| Formula | Symmetry | Case | Method | Remark | Result |
|---|---|---|---|---|---|
| Ag2Sb | C2/m | - | r2SCAN meta-GGA | - | width of hyperbolic range 0.00 eV; mean interband ε2 from 800 to 2500 nm 32 |
| Mn(SCN)2 (manganese thiocyanate) | C2/m | - | r2SCAN+rVV10 | - | isochoric specific heat at 298 K 0.758 J/(g K) |
| Bi2SnS4 | Pnma | - | r2SCAN meta-GGA | - | formation energy -0.42 eV/atom |
| MgSiAsP | I2_12_12_1 | - | r2SCAN with spin–orbit coupling | - | undoped Seebeck coefficient (900 K) -409 μV/K |
| Ta3N5 | Cmcm | Si on Ta's site, site 8f at 0 0.13 0.56, in equilibrium with the phases into which the crystal would decompose | r2SCAN with HSE06 band edges | further charges may be stable | formation energy with Fermi level in mid gap 2.83 eV |
| TaWSe4 | Pm | - | r2SCAN+rVV10 | - | field gradient Vzz (Ta) -16.6 ×10²¹ V/m²; field gradient's asymmetry (Ta) 0.15; quadrupole coupling size (Ta) 1274 MHz; highest NQR line (Ta) 272 MHz; field gradient Vzz (W) -15.9 ×10²¹ V/m²; field gradient's asymmetry (W) 0.15 |
| ZrIr3 on GaN(0001) | - | - | r2SCAN meta-GGA | - | interface energy 1.52 J/m² |
| BaSn3S6 | P2_1/m | at 300 K | r2SCAN+rVV10 | - | median free path (heat carriers) 27 nm; median speed (heat carriers) 2.1 km/s; median lifetime (heat carriers) 12 ps |